Calculated properties

Formula & Symmetry & Functional & Result \\
\hline
Fe$_{6}$GaGe & Fm$\bar{3}$m & PET-OMat-S (machine-learned potential) & volume of the conventional unit cell 387.6 Å³; number of formula units Z 4 \\
cubic perovskite KBiO$_{3}$ & - & DFT (LDA) & volume of the conventional unit cell (Z = 1) 74.17 Å³ \\
CaZrRh$_{2}$In$_{10}$ & Pmmm & DFT-PBE & volume of the conventional unit cell 322.2 Å³; number of atoms in the cell 14 \\
B20 AlPt & - & EAM (force field) & volume of the conventional unit cell 122.4 Å³; number of formula units Z 4; volume per atom 15.31 Å³ \\
double perovskite Ba$_{2}$YNbO$_{6}$ & - & DFT-r2SCAN & volume of the conventional unit cell (40 atoms) 605.5 Å³; volume per atom 15.14 Å³ \\
AlGa$_2$InN$_8$Sc$_4$ & P2/m, No. 10 & PET-OMAD-S (machine-learned potential) & volume of the conventional unit cell 171.0 Å³; number of formula units Z 1 \\
FeCoNi$_{4}$ & Pmm2 & MEAM (force field) & volume of the conventional unit cell 67.04 Å³; number of atoms in the cell 6; volume per atom 11.17 Å³ \\
MgV$_{5}$O$_{10}$ & P1 & r²SCAN+U & volume of the conventional unit cell 174.7 Å³; number of atoms in the cell 16 \\